DFT results

Formula & Space group & System & Theory & Bulk modulus [GPa] & expt. \\
\hline
In$_2$Au$_7$Pt & Pm, #6 & - & DFT-r2SCAN & 144 & - \\
Nb$_4$CN$_3$ & P4/mmm, #123 & - & DFT-r2SCAN & 319 & - \\
zinc-blende HgTe & - & at 6 GPa & DFT-PBEsol & 71 & HgTe (F-43m) at ambient pressure: bulk modulus 43.7 GPa (single crystal, 290 K, from measured single-crystal stiffnesses) \\
BaUOsO7 & Cmcm & - & r2SCAN+rVV10 & 69 & - \\
Nb$_2$C$_2$H & P6$_3$/mmc, #194 & - & DFT-r2SCAN & 291 & - \\
B2 RuTi & Pm$\bar{3}$m, #221 & at 6 GPa & DFT-PBEsol & 260 & - \\
BeLi$_2$Cl$_4$ & Fd$\bar{3}$m, #227 & - & DFT-r2SCAN & 38 & - \\
Ag$_7$Pd$_2$Pr & P4/mmm, #123 & - & DFT-r2SCAN & 102 & - \\